When InAlGa₃P₃As₂ (space group No. 8) is calculated with DFT (PBEsol), the unit cell volume (20 atoms) is 443.3 Å³.

We ran r2SCAN meta-GGA on Ti₂CuAl₈ (space group No. 123) and found that its unit cell volume (Z = 1) is 171.4 Å³.

We ran TPSS on InSc₅N₆ (space group No. 187) and found that its unit cell volume (12 atoms) is 165.7 Å³.

When Lu₂O₃ (lutetium(III) oxide) (space group No. 148) is calculated with DFT (PBE) (remark: doubtful), the unit cell volume (hexagonal axes, Z = 6) is 443.7 Å³ and the volume per atom is 14.79 Å³.

When Cd3ZnTe4 (space group I-42m) is calculated with r2SCAN+rVV10, the unit cell volume is 525.3 Å³ and the number of atoms in the cell is 16.

When MgAl2Se4 (space group I-4) is calculated with MACE-MPA-0 (machine-learned potential), the volume of the unit cell (Z = 2) is 365.1 Å³.

We ran optPBE-vdW on SnGe₃Si₆ (space group No. 44) and found that its unit cell volume is 457.2 Å³ and its number of formula units Z is 2.

We ran PET-OMAD-S (machine-learned potential) on GeSi7 (space group Pmm2) and found that its volume of the conventional unit cell (8 atoms) is 162.5 Å³ and its volume per atom is 20.32 Å³.

We ran r2SCAN meta-GGA on Cs₂KAsO₄ (space group No. 44) and found that its volume of the conventional unit cell is 368.2 Å³ and its number of atoms in the cell is 16.

We ran PW91 on chalcopyrite silver aluminium telluride and found that its cell volume is 508.6 Å³, its number of formula units Z is 4 and its volume per atom is 31.78 Å³.

We ran DFT-LDA on Sc₃ZnS (space group No. 221) and found that its volume of the unit cell (5 atoms) is 103.1 Å³ and its volume per atom is 20.62 Å³.

We ran DFT-LDA on MgCdZn2O4 (space group P3m1) and found that its cell volume V is 100.5 Å³ and its number of atoms in the cell is 8.

We ran MACE-MPA-0+D3(BJ) (machine-learned potential) on Na₂PtS₂ (space group No. 71) and found that its unit-cell volume (10 atoms) is 188.2 Å³ and its volume per atom is 18.82 Å³.

We ran PET-OMAD-S (machine-learned potential) on CdSnAsSb (space group No. 24) and found that its unit cell volume is 496.1 Å³, its number of atoms in the cell is 16 and its volume per atom is 31.01 Å³.

We ran r2SCAN meta-GGA on Sn₂GeSi (space group No. 166) and found that its volume of the unit cell (hexagonal axes) is 672.8 Å³, its number of formula units Z is 6 and its volume per atom is 28.03 Å³.

We ran MACE-MPA-0+D3(BJ) (machine-learned potential) on CsICl₂ (caesium dichloroiodide) (space group No. 166) and found that its unit cell volume (hexagonal axes, Z = 3) is 428.6 Å³ and its volume per atom is 35.71 Å³.

When NbW₂ (space group No. 227) is calculated with DFT (PBEsol), the volume of the conventional unit cell is 410.9 Å³ and the number of atoms in the cell is 24.

When Hf3Ti3CoSeS (space group P-6) is calculated with r2SCAN+rVV10, the conventional cell volume (Z = 1) is 145.5 Å³.

We ran PET-MAD-S 1.6 (machine-learned potential) on Ir₃InAl₂ (space group No. 123) and found that its unit cell volume is 87.56 Å³, its number of formula units Z is 1 and its volume per atom is 14.59 Å³.

We ran DFT-LDA on Sn5Ge2Si3 (space group R3m) and found that its cell volume V (hexagonal axes) is 793.4 Å³ and its number of formula units Z is 3.

We ran r2SCAN+U on LaBi₃Ni₄O₁₂ (space group No. 1) and found that its cell volume is 236.2 Å³, its number of atoms in the cell is 20 and its volume per atom is 11.81 Å³.

When NaMg2AlS4 (space group I-42m) is calculated with vdW-DF3-opt2, the cell volume V (16 atoms) is 362.4 Å³.

When Mg₆CdZn (space group No. 139) is calculated with DFT (PBEsol), the volume of the conventional unit cell is 333.5 Å³, the number of formula units Z is 2 and the volume per atom is 20.85 Å³.

We ran PET-OMat-S (machine-learned potential) on Ag (elemental silver) (space group No. 166) and found that its conventional cell volume (hexagonal axes, 9 atoms) is 160.4 Å³.